DFT results

We ran r²SCAN on Zn4In2O7 (P6_3/mmc) and found that its static dielectric constant κ is 13.3.
When LaAg(CO3)2 (C2/c) is calculated with r²SCAN, the static dielectric constant κ is 9.2.
Experiment gives SrS (Fm-3m) a static permittivity of 9.4. When SrS (Pm-3m) is calculated with PBE0, the static dielectric constant κ is 24.7.
We ran r2SCAN+U and HSE06 on Rb2NiO2 (I4/mmm) and found that its static dielectric constant κ is 6.4.
We ran r²SCAN on ordered Zn0.75Cd0.25S0.25Se0.5Te0.25 (P1) and found that its static dielectric constant κ is 10.0.
We ran r2SCAN+rVV10 and HSE06 on Ba(O2)F3 (P-1) and found that its static dielectric constant κ is 8.1.
When KNa2Au3C6 (C2/m) is calculated with PBEsol, the static dielectric constant κ is 8.8.
When SnSiGe4N8 (Pm) is calculated with r²SCAN, the static dielectric constant κ is 10.4.
We ran r²SCAN on Nb2Ni3S8 (Pbam) and found that its static dielectric constant κ is 15.6.
We ran r²SCAN on Mg2TiSnO6 (R3) and found that its static dielectric constant κ is 17.0.
We ran r²SCAN on ZnSc2O4 (Fd-3m) and found that its static dielectric constant κ is 15.5.
When YMn3Al4O12 (Im-3) is calculated with r2SCAN+U and HSE06, the static dielectric constant κ is 18.8.
When LaCuSnS3 (P21/m) (-2% biaxial strain in the (001) plane) is calculated with PBEsol, the static dielectric constant κ is 28.5.
We ran r2SCAN and r2SCAN+rVV10 on In3AsSe2S (Pmn21) and found that its static dielectric constant κ is 12.4.
We ran r²SCAN on Ca4MgAl2Si3O14 (P1) and found that its static dielectric constant κ is 10.4.
When CsHO (Cmc2_1) (+3% biaxial strain in the (001) plane, other dimensions held) is calculated with PBEsol, the static dielectric constant κ is 15.6.